Computed values

- monoclinic ordered Rb0.6K1.4S (C2, monoclinic), metal: K, role: anode, start: crystal: DFT (r2SCAN) (remark: the crystal is unstable) average discharge voltage to a 0.05 V cutoff vs. K metal 0.10 V